Calculated properties

| crystal | space group | method | net magnetic moment [μB per formula unit] |
|---|---|---|---|
| orthorhombic AsP | Pnma | vdW-DF3-opt2 | 0.00 |
| monoclinic GaIrPtS2Si | P21 | HSE | 0.00 |